Computed values

With DFT-HSE06, we obtain for interstitial C in amorphous Y2O3 (remark: this method failed its lab check; a learned potential made the glass; often metastable) a std. dev. of the +1/0 charge transition level (above VBM, over sites) of 0.20 eV. Calculations on the C_i defect in a-Al2O3 with DFT-HSE06 (remark: this method failed its lab check; a learned potential made the glass) yield a std. dev. of the +3/+2 charge transition level (above VBM, over sites) of 0.50 eV, a std. dev. of the +2/+1 charge transition level (above VBM, over sites) of 0.51 eV, a std. dev. of the +1/0 charge transition level (above VBM, over sites) of 0.64 eV, a std. dev. of the 0/-1 charge transition level (above VBM, over sites) of 0.25 eV, a std. dev. of the -1/-2 charge transition level (above VBM, over sites) of 0.19 eV and a std. dev. of the -2/-3 charge transition level (above VBM, over sites) of 0.61 eV. Calculations on H on N's site in amorphous AlN with DFT-HSE06 (remark: this method failed its lab check in oxides; a learned potential made the glass) yield a std. dev. of the +2/+1 charge transition level (above VBM, over sites) of 0.41 eV, a std. dev. of the +1/0 charge transition level (above VBM, over sites) of 0.47 eV and a std. dev. of the +2/0 charge transition level (above VBM, over sites) of 0.38 eV. Calculations on the Ca_Ga defect in a-Ga2O3 with DFT-HSE06 (remark: this method failed its lab check; a learned potential made the glass) yield a std. dev. of the 0/-1 charge transition level (above VBM, over sites) of 0.31 eV. Calculations on the V_O defect in a-Ta2O5 with DFT-HSE06 (remark: this method failed its lab check; a learned potential made the glass) yield a std. dev. of the 0/-2 charge transition level (above VBM, over sites) of 0.12 eV.